Computed values

Calculations on Zn4SeS3 (space group R3m) with hybrid DFT (HSE06) yield a conventional cell volume (hexagonal axes) of 497.5 Å³ and a number of formula units Z of 3.

With DFT (PBEsol), we obtain for monoclinic Al₂Ag₂SeS₃ (space group C2) a unit cell volume (16 atoms) of 343.3 Å³.

With DFT (r2SCAN), we obtain for orthorhombic PtIr₃Mo₄ (space group Cmm2) a unit cell volume (16 atoms) of 237.0 Å³.

With DFT (r2SCAN), we obtain for tetragonal RhMoTa₂ (space group P4/mmm) a unit cell volume (Z = 1) of 65.05 Å³ and a volume per atom of 16.26 Å³.

Calculations on tetragonal SnMg₃Te₄ (space group I-42m) with r2SCAN+rVV10 yield a cell volume V (Z = 2) of 577.6 Å³ and a volume per atom of 36.10 Å³.

With DFT (PBEsol), we obtain for hexagonal ErKS₂ (space group P6₃/mmc) a unit cell volume (Z = 2) of 198.2 Å³.

Calculations on monoclinic TlSiH₂Br (space group P2₁/m) with r2SCAN+rVV10 yield a unit cell volume of 229.1 Å³ and a number of formula units Z of 2.

With DFT (r2SCAN), we obtain for tetragonal YAsSe (space group P4/nmm) a unit cell volume of 133.7 Å³ and a number of formula units Z of 2.

Calculations on Sc2ZrO (space group Cmmm) with DFT (r2SCAN) yield a cell volume V (8 atoms) of 141.0 Å³ and a volume per atom of 17.62 Å³.

With DFT (r2SCAN), we obtain for tetragonal Ni₉Ge₂Si (space group P4/mmm) a volume of the unit cell (Z = 1) of 129.7 Å³.

With DFT (r2SCAN), we obtain for Hf8Ru3Pd (space group P4/mmm) a unit cell volume of 223.8 Å³ and a number of formula units Z of 1.

With r2SCAN+rVV10, we obtain for Rb4YNp3S8 (space group R-3m) a unit cell volume (hexagonal axes, 48 atoms) of 1355 Å³.

Calculations on hexagonal Sn₃GaHf₅ (space group P6₃/mcm) with DFT (r2SCAN) yield a volume of the unit cell (18 atoms) of 371.7 Å³ and a volume per atom of 20.65 Å³.

With PET-OMat-S (machine-learned potential), we obtain for rhombohedral Pt₂La₃ (space group R-3) a unit-cell volume (hexagonal axes) of 1267 Å³ and a number of formula units Z of 9.

With HSE06+D3, we obtain for trigonal CsNO₃ (space group P3₁) a conventional cell volume (45 atoms) of 783.5 Å³.

With r2SCAN+rVV10, we obtain for CaSiTe3 (space group R-3) a volume of the conventional unit cell (hexagonal axes) of 960.3 Å³ and a number of formula units Z of 6.

Calculations on trigonal Hf₂C (space group P-3m1) with DFT (r2SCAN) yield a unit-cell volume (Z = 1) of 49.40 Å³.

With PBE0, we obtain for ilmenite TiMgO₃ a cell volume V (hexagonal axes) of 305.4 Å³, a number of atoms in the cell of 30 and a volume per atom of 10.18 Å³.

With DFT (r2SCAN), we obtain for Nb5Mn3 (space group Im-3m) a volume of the conventional unit cell of 242.2 Å³ and a number of atoms in the cell of 16.

Calculations on BeZn2Te3 (space group Imm2) with hybrid DFT (HSE06) yield a volume of the conventional unit cell (Z = 2) of 319.4 Å³.

Calculations on hexagonal InPt₃Sb (space group P-6m2) with r2SCAN+rVV10 yield a conventional cell volume (5 atoms) of 94.60 Å³.

Calculations on tetragonal VTaSi₂As₂ (space group P4mm) with PET-OMAD-S (machine-learned potential) yield a conventional cell volume (Z = 1) of 89.75 Å³ and a volume per atom of 14.96 Å³.

Calculations on ullmannite-type PdSbTe with DFT (r2SCAN) yield a cell volume of 288.8 Å³, a number of formula units Z of 4 and a volume per atom of 24.07 Å³.

Calculations on Sc2SbPO6 (space group R3m) with hybrid DFT (HSE06) yield a cell volume (hexagonal axes, 30 atoms) of 439.6 Å³ and a volume per atom of 14.65 Å³.

With MACE-MPA-0 (machine-learned potential), we obtain for hexagonal AuSrSi (space group P6₃/mmc) a cell volume V of 148.6 Å³, a number of atoms in the cell of 6 and a volume per atom of 24.76 Å³.

Calculations on tetragonal TlLiS₂ (space group P-4m2) with DFT (r2SCAN) yield a cell volume V of 94.29 Å³ and a number of formula units Z of 1.

With SevenNet-l3i5 (machine-learned potential), we obtain for orthorhombic Ti₃Zr₃Sc₂P₄ (space group Pmm2) a volume of the unit cell of 206.4 Å³ and a number of formula units Z of 1.

Calculations on cubic Ba₃PCl₃ (space group Pm-3m) with DFT (LDA) yield a volume of the conventional unit cell (Z = 1) of 242.9 Å³.

With DFT (PBE), we obtain for tetragonal Mo₃Hf₂N₅ (space group I4/mmm) a conventional cell volume (20 atoms) of 217.4 Å³.

With r2SCAN+rVV10, we obtain for orthorhombic VCs₃Te₄ (space group Pnma) a cell volume (Z = 4) of 1408 Å³.

With DFT (PBE), we obtain for Mn2AuZn (space group P4/mmm) (remark: not the ground state) a conventional cell volume of 61.66 Å³, a number of formula units Z of 1 and a volume per atom of 15.41 Å³.

With DFT (r2SCAN), we obtain for tetragonal MoTa₂N (space group P4/nmm) a unit cell volume of 109.5 Å³, a number of atoms in the cell of 8 and a volume per atom of 13.69 Å³.